Calculated properties

crystal; method; remark; Cahill minimum lattice thermal conductivity at 300 K [W/(m K)]; Cahill–Pohl κ_min in the high-temperature limit [W/(m K)]; speed of sound (longitudinal) [km s⁻¹]; shear wave velocity [km s⁻¹]
non-crystalline Ga12As33Se55; r2SCAN+rVV10; "a learned potential made the glass; its conductivities tend to be high"; 0.30; 0.30; 2.39; 1.32
amorphous Hf50W27Ba23 oxide; r2SCAN+rVV10; a learned potential made the glass; 0.62; 0.65; 3.53; 1.81
non-crystalline Si92.9H7.1 (at.%, 2.4 g/cm3); r2SCAN+rVV10; a learned potential made the glass; 1.1; 1.3; 7.67; 4.33
non-crystalline (HfO2)0.93(ZrO2)0.07; r2SCAN+rVV10; a learned potential made the glass; 0.92; 1.0; 4.79; 2.47